compound  space group  functional  result
Rb$_{2}$Ge$_{2}$Cl$_{3}$I$_{3}$  Pmmm  PET-OMat-S (machine-learned potential)  cell volume 363.2 Å³; number of formula units Z 1
Fe$_{4}$Mn$_{2}$Cs$_{3}$As$_{6}$  Fmmm  r²SCAN  cell volume V 1514 Å³; number of formula units Z 4
Zr2SnS6  P-3m1  PET-MAD-S 1.6+D3(BJ) (machine-learned potential)  cell volume (9 atoms) 205.2 Å³
MoZrW$_{2}$S$_{8}$  Pmm2  r2SCAN+rVV10  unit cell volume 228.4 Å³; number of atoms in the cell 12; volume per atom 19.04 Å³
MoCrSi$_{4}$C$_{6}$  P3m1  PBEsol  unit cell volume (12 atoms) 129.9 Å³
PtTlF$_{6}$  R$\bar{3}$  r²SCAN  conventional cell volume (hexagonal axes) 769.4 Å³; number of formula units Z 6
Ag$_{7}$Li  P4/mmm  r²SCAN  unit-cell volume 135.4 Å³; number of atoms in the cell 8
Ta$_{12}$TiZr  R$\bar{3}$  vdW-DF-cx  volume of the unit cell (hexagonal axes) 753.2 Å³; number of formula units Z 3
CsKLi2Te2  P-3m1  LDA  conventional cell volume (6 atoms) 182.5 Å³
CrMnN$_{2}$  I$\bar{4}$2d  r²SCAN  unit-cell volume (16 atoms) 176.8 Å³
Au$_{2}$KRbSeS  Amm2  PBE0  unit cell volume (12 atoms) 380.6 Å³
A15 niobium-germanium  -  r²SCAN  volume of the conventional unit cell (8 atoms) 136.4 Å³